Ta3Fe8Al (space group #156) by r2SCAN -> Ta-5d N(E_F) per eV per Ta atom 0.78, Fe-3d N(E_F) per eV per Fe atom 0.47, Al-3p N(E_F) per eV per Al atom 0.23
Nb6RuPt (space group #200) by r2SCAN -> Nb-4d N(E_F) per eV per Nb atom 0.59, Ru-4d N(E_F) per eV per Ru atom 0.25, Pt-5d N(E_F) per eV per Pt atom 0.40
HfCu3Zn (space group #11) by r2SCAN -> Hf-5d N(E_F) per eV per Hf atom 1.04, Cu-3d N(E_F) per eV per Cu atom 0.10, Zn-3d N(E_F) per eV per Zn atom 0.008
V2WAl (space group #40) by r2SCAN -> V-3d N(E_F) per eV per V atom 1.28, W-5d N(E_F) per eV per W atom 0.62, Al-3p N(E_F) per eV per Al atom 0.20
Pd3Se2 (space group #15) by r2SCAN -> Pd-4d N(E_F) per eV per Pd atom 0.60, Se-4p N(E_F) per eV per Se atom 0.70
Mg2IrAl3 (space group P63/mmc) by r2SCAN -> Ir-5d N(E_F) per eV per Ir atom 0.44, Al-3p N(E_F) per eV per Al atom 0.48
MgWPt6 (space group P4/mmm) by r2SCAN -> W-5d N(E_F) per eV per W atom 1.37, Pt-5d N(E_F) per eV per Pt atom 0.41
La4MgGa2 (space group #166) by r2SCAN -> La-5d N(E_F) per eV per La atom 1.27, La-4f N(E_F) per eV per La atom 0.087, Ga-4s N(E_F) per eV per Ga atom 0.031, Ga-4p N(E_F) per eV per Ga atom 0.31
VMnB3 (space group Cmcm) by r2SCAN -> V-3d N(E_F) per eV per V atom 0.85, Mn-3d N(E_F) per eV per Mn atom 0.60, B-2p N(E_F) per eV per B atom 0.055
ScNb2Al (space group #123) by r2SCAN -> Sc-3d N(E_F) per eV per Sc atom 0.60, Nb-4d N(E_F) per eV per Nb atom 0.75, Al-3p N(E_F) per eV per Al atom 0.11
Y2VNi9 (space group #123) by r2SCAN -> Y-4d N(E_F) per eV per Y atom 0.079, V-3d N(E_F) per eV per V atom 0.30, Ni-3d N(E_F) per eV per Ni atom 0.33
WCoP (space group #189) by r2SCAN -> W-5d N(E_F) per eV per W atom 0.86, Co-3d N(E_F) per eV per Co atom 0.89, P-3p N(E_F) per eV per P atom 0.049
Ca4Ga3 (space group #166) by r2SCAN -> Ca-3d N(E_F) per eV per Ca atom 0.27, Ga-4s N(E_F) per eV per Ga atom 0.041, Ga-4p N(E_F) per eV per Ga atom 0.72
La6Sb5Se (space group #12) by r2SCAN+rVV10 -> La-5d N(E_F) per eV per La atom 0.35, La-4f N(E_F) per eV per La atom 0.045, Sb-5s N(E_F) per eV per Sb atom 0.001, Sb-5p N(E_F) per eV per Sb atom 0.063, Se-4p N(E_F) per eV per Se atom 0.031
LaPtP (space group #194) by r2SCAN -> La-5d N(E_F) per eV per La atom 0.45, La-4f N(E_F) per eV per La atom 0.047, Pt-5d N(E_F) per eV per Pt atom 0.10, P-3p N(E_F) per eV per P atom 0.12
Nb4InB2S (space group #187) by r2SCAN -> Nb-4d N(E_F) per eV per Nb atom 0.52, In-5s N(E_F) per eV per In atom 0.016, In-5p N(E_F) per eV per In atom 0.18, B-2p N(E_F) per eV per B atom 0.057, S-3p N(E_F) per eV per S atom 0.043